formula & space group & system & method & result \\
\hline
WLiCsO4 & P6_3 & nonmagnetic calculation & DFT (r2SCAN) & calculated bandgap energy 5.50 eV \\
Nb3Ba2RbO10 & Cmcm & - & DFT (r2SCAN) & calculated bandgap energy 1.88 eV \\
PtLi2O2 & Immm & - & DFT (r2SCAN) & crystal density 7.66 g cm⁻³; energy above the convex hull of competing phases 27 meV/atom; cohesion energy 4.37 eV atom⁻¹ \\
GaBr & Cmcm & - & r2SCAN+rVV10 & crystal density 4.70 g cm⁻³; energy above the convex hull of competing phases 109 meV/atom; cohesion energy 2.78 eV atom⁻¹ \\
RuRh & R-3m & - & MACE-MPA-0 (machine-learned potential) & lowest zone-centre optic mode frequency (negative when imaginary) 105.4 1/cm \\
IrRu2Nb & P4/mmm & - & DFT (r2SCAN) & electronic density of states near the Fermi level (within about 0.2 eV) 0.896 states/eV per atom; average Fermi velocity 4.898 10⁵ m/s; isotropic shear modulus μ (Hill approximation) 159.6 GPa; Hill Young's modulus E_H 407.9 GPa; C11 443.5 GPa; C12 240.7 GPa \\
Ti2B2O & P-6m2 & compare: mixture & LDA against the same mixture & LDA energy relative to the mixture of competing phases 67 meV/atom \\
Ta2ZrMgO8 & C2/c & - & DFT (PBEsol) & magnetic moment 0.00 Bohr magnetons per atom \\